First-principles data

When MgAl2S4 (space group R-3m) is calculated with r²SCAN+rVV10, the constant-volume heat capacity at 50 K is 22.4 J/(mol K), the constant-volume heat capacity at 100 K is 67.9 J/(mol K), the constant-volume heat capacity at 200 K is 125.3 J/(mol K), the constant-volume heat capacity at 298 K is 148.4 J/(mol K), the constant-volume heat capacity at 600 K is 167.3 J/(mol K) and the constant-volume heat capacity at 1000 K is 172.2 J/(mol K).
When UOBr3 (space group P42/mnm) is calculated with r²SCAN+rVV10, the constant-volume heat capacity at 50 K is 58.0 J/(mol K), the constant-volume heat capacity at 100 K is 88.5 J/(mol K), the constant-volume heat capacity at 200 K is 110.0 J/(mol K), the constant-volume heat capacity at 298 K is 117.0 J/(mol K), the constant-volume heat capacity at 600 K is 122.5 J/(mol K) and the constant-volume heat capacity at 1000 K is 124.0 J/(mol K).
When LiAlAs2O7 (space group C2, monoclinic) is calculated with DFT (r2SCAN), the constant-volume heat capacity at 50 K is 21 J/(mol K), the constant-volume heat capacity at 100 K is 68 J/(mol K), the constant-volume heat capacity at 200 K is 144 J/(mol K), the constant-volume heat capacity at 298 K is 189 J/(mol K), the constant-volume heat capacity at 600 K is 244 J/(mol K) and the constant-volume heat capacity at 1000 K is 263 J/(mol K).
We ran r²SCAN+rVV10 on cesium plutonyl chloride (Cs2PuO2Cl4) (space group C2/m, monoclinic) and found that its constant-volume heat capacity at 50 K is 99.9 J/(mol K), its constant-volume heat capacity at 100 K is 153.9 J/(mol K), its constant-volume heat capacity at 200 K is 189.9 J/(mol K), its constant-volume heat capacity at 298 K is 203.4 J/(mol K), its constant-volume heat capacity at 600 K is 216.9 J/(mol K) and its constant-volume heat capacity at 1000 K is 221.4 J/(mol K).
We ran DFT (r2SCAN) on KAu2O4 (space group I41/a) and found that its constant-volume heat capacity at 50 K is 36.4 J/(mol K), its constant-volume heat capacity at 100 K is 72.8 J/(mol K), its constant-volume heat capacity at 200 K is 115.5 J/(mol K), its constant-volume heat capacity at 298 K is 139.3 J/(mol K), its constant-volume heat capacity at 600 K is 163.8 J/(mol K) and its constant-volume heat capacity at 1000 K is 170.1 J/(mol K).
When Mg14NiCoO16 (space group Pmmm, orthorhombic) is calculated with r²SCAN+U, the constant-volume heat capacity at 50 K is 19 J/(mol K), the constant-volume heat capacity at 100 K is 141 J/(mol K), the constant-volume heat capacity at 200 K is 438 J/(mol K), the constant-volume heat capacity at 298 K is 595 J/(mol K), the constant-volume heat capacity at 600 K is 739 J/(mol K) and the constant-volume heat capacity at 1000 K is 774 J/(mol K).
When Ca2MgP2 (space group Cmc21, orthorhombic) is calculated with DFT (r2SCAN), the constant-volume heat capacity at 50 K is 21.0 J/(mol K), the constant-volume heat capacity at 100 K is 63.0 J/(mol K), the constant-volume heat capacity at 200 K is 101.5 J/(mol K), the constant-volume heat capacity at 298 K is 113.0 J/(mol K), the constant-volume heat capacity at 600 K is 121.5 J/(mol K) and the constant-volume heat capacity at 1000 K is 123.5 J/(mol K).
We ran r²SCAN+U on NaSmCoWO6 (space group P21) and found that its constant-volume heat capacity at 50 K is 32 J/(mol K), its constant-volume heat capacity at 100 K is 88 J/(mol K), its constant-volume heat capacity at 200 K is 161 J/(mol K), its constant-volume heat capacity at 298 K is 196 J/(mol K), its constant-volume heat capacity at 600 K is 233 J/(mol K) and its constant-volume heat capacity at 1000 K is 243 J/(mol K).